Computed values

Compound; Space group; Case; Functional; Remark; Result
Sm2Ti2O5S2; I4/mmm; O vacancy, site 8g at 0 0.5 0.1; r2SCAN with HSE06 band edges; "further charges may be stable; 4f levels left out"; "(+2/0) CTL above the VBM 1.58 eV; (+2/0) CTL below the CBM 0.39 eV"
Mo3TiSi2C6; P3m1; +1.5% uniaxial strain parallel to [0001]; r2SCAN meta-GGA; -; "a-axis length 3.145 Å; c-axis length 16.90 Å; calculated density 5.321 g/cm³; mean nearest-neighbour distance 1.961 Å; minimum first-shell distance around Ti 1.982 Å; first-shell Ti bond distance (max.) 2.160 Å"
V2IrSrO8; P-3m1; -; r2SCAN meta-GGA; -; site-averaged Ir spin moment (incl. induced contributions) 0.98 Bohr magnetons
PbIn2NpCl8; P2/m; -; r2SCAN+U; -; magnitude of the Np spin magnetic moment with spin-orbit coupling 2.73 Bohr magnetons
diamond cubic Si; Fd-3m; In on Si's site next to interstitial Li; HSE06 hybrid DFT; shallow levels aren't counted; most favorable charge state for all EF from VBM to CBM 0 e
TiSn2Se6; C2/m; -; r2SCAN+rVV10; -; "mean Bader basin volume V_Bader of Ti 9.9 Å3; mean Bader basin volume V_Bader of Sn 16.3 Å3; mean Bader basin volume V_Bader of Se 31.1 Å3"
ZnCuPdMg3Y3; P-6; -; r2SCAN meta-GGA; -; "Fermi velocity vF (rms) 0.39 ×10⁶ m/s; ħω_ln 12 meV; α²F(ω)/ω-weighted RMS phonon energy 15 meV; electron-phonon coupling constant λ times mean square phonon energy 100 meV²; phonon energy at which the cumulative electron-phonon coupling λ(ω) reaches half its total 13 meV; maximum phonon energy 34 meV"
CeCu2Ge2; I4/mmm; -; r2SCAN meta-GGA; -; atomic volume 17.6 Å^3/atom